With MACE-MPA-0 (machine-learned potential), we obtain for WVZr (P4/nmm) a volume of the conventional unit cell of 104.3 Å³ and a number of atoms in the cell of 6.
Calculations on KSbTe2 (R-3m) with PET-OMat-S (machine-learned potential) yield a volume of the conventional unit cell (hexagonal axes, Z = 3) of 439.4 Å³.
With PET-OMAD-S (machine-learned potential), we obtain for AlB2-type MgB2 a volume of the conventional unit cell (3 atoms) of 28.44 Å³.
Calculations on ZnCd2Mg2Te5 (I-4m2) with PET-MAD-S 1.6 (machine-learned potential) yield a volume of the conventional unit cell (20 atoms) of 663.6 Å³.
Calculations on AuAlBr4 (Cmmm) with PET-OMAD-S+D3(BJ) (machine-learned potential) yield a volume of the conventional unit cell of 306.0 Å³ and a number of formula units Z of 2.
Calculations on MgSc2NbN4 (Cmmm) with r2SCAN yield a volume of the conventional unit cell of 174.2 Å³, a number of formula units Z of 2 and a volume per atom of 10.89 Å³.
Calculations on Cs3ScPo3 (C2/m) with r2SCAN+rVV10 yield a volume of the conventional unit cell (28 atoms) of 1439 Å³.
With LDA, we obtain for GaAl3O6 (R3) a volume of the conventional unit cell (hexagonal axes) of 259.1 Å³ and a number of formula units Z of 3.
Calculations on Dion–Jacobson Nb3Ca2RbO10 with MACE-MPA-0 (machine-learned potential) yield a volume of the conventional unit cell of 240.2 Å³ and a number of atoms in the cell of 16.
With PBEsol, we obtain for CdMgS2 (R3m) a volume of the conventional unit cell (hexagonal axes) of 567.1 Å³, a number of atoms in the cell of 24 and a volume per atom of 23.63 Å³.
With PBEsol, we obtain for GaBAs2 (P-4m2) a volume of the conventional unit cell (4 atoms) of 71.33 Å³.
Calculations on VCoLa2O6 (P21/c) with PBE+U yield a volume of the conventional unit cell (20 atoms) of 249.2 Å³ and a volume per atom of 12.46 Å³.